Within DFT-r2SCAN, Ag5 In3 (Cmmm) is found to have a permittivity at 633 nm (ε1) of -22 and a permittivity at 633 nm (ε2) of 14.

Within DFT-r2SCAN, Am1 Li3 P2 (P3̄m1) is found to have a permittivity at 633 nm (ε1) of 5.2 and a permittivity at 633 nm (ε2) of 4.9.

Within DFT-r2SCAN, Ag5 Ga1 Mg2 (Pbam) is found to have a permittivity at 633 nm (ε1) of -18 and a permittivity at 633 nm (ε2) of 15.

Within DFT-r2SCAN, BaSrPdPt (Amm2) is found to have a permittivity at 633 nm (ε1) of 3.1 and a permittivity at 633 nm (ε2) of 11.

Within DFT-r2SCAN, Ca2 Cu1 Ga1 Ir1 (Imm2) is found to have a permittivity at 633 nm (ε1) of 0.80 and a permittivity at 633 nm (ε2) of 11.

Within DFT-r2SCAN, Au1 Ir2 Zn8 (Cmmm) is found to have a permittivity at 633 nm (ε1) of -8.0 and a permittivity at 633 nm (ε2) of 17.

Within DFT-r2SCAN, B1 La2 Pt6 Si1 (I4mm) is found to have a permittivity at 633 nm (ε1) of -7.4 and a permittivity at 633 nm (ε2) of 25.

Au4 Pd4 Zn1 (I4/mmm) was studied in DFT-r2SCAN, where its permittivity at 633 nm (ε1) equals -7.7 and its permittivity at 633 nm (ε2) equals 16.

Within DFT-r2SCAN, Ca8PdAu2 (C2/m) is found to have a permittivity at 633 nm (ε1) of -9.5 and a permittivity at 633 nm (ε2) of 7.5.

Ag1 Sb5 (Cmmm) was studied in r2SCAN+rVV10, where its permittivity at 633 nm (ε1) equals -30 and its permittivity at 633 nm (ε2) equals 25.

Within r2SCAN+rVV10, Au2InTe4 (I41/amd) is found to have a permittivity at 633 nm (ε1) of 8.1 and a permittivity at 633 nm (ε2) of 17.

Ca1 Cu2 Ga4 Y1 (Amm2) was studied in DFT-r2SCAN, where its permittivity at 633 nm (ε1) equals -2.1 and its permittivity at 633 nm (ε2) equals 26.